{"formula": "FeNi2Pt", "sg": "I-4m2", "xc": "DFT (r2SCAN)", "nearest neighbours (Fe–Ni) [Å]": 2.58, "nearest neighbours (Fe–Pt) [Å]": 2.58, "nearest neighbours (Ni–Ni) [Å]": 2.58}
{"formula": "C2H10Li2N2O8S2", "sg": "C2/c", "case": "electrons", "xc": "HSE06 + spin-orbit coupling", "Seebeck coefficient at 600 K (doping 1e+18 per cm³) [μV/K]": -594, "Seebeck coefficient at 600 K (doping 1e+19 per cm³) [μV/K]": -396, "Seebeck coefficient at 600 K (doping 1e+20 per cm³) [μV/K]": -204, "Seebeck coefficient at 600 K (doping 1e+21 per cm³) [μV/K]": -55}
{"formula": "Cl3Cs2Rb", "sg": "P-3m1", "xc": "DFT-PBEsol", "energy of formation [eV/atom]": -2.00}
{"formula": "Ca2CdP2", "sg": "Cmc2_1", "case": "point defect V_Cd (q = 0), cadmium-rich environment", "xc": "DFT (r2SCAN)", "unrelaxed formation energy [eV]": 2.89, "change of net moment [μB]": 0.0}